{"compound": "monoclinic LaBe₁₂Si", "space_group": "C2/m, no. 12", "method": "r2SCAN meta-GGA", "cell volume V [Å³]": 579.0, "number of atoms in the cell": 56}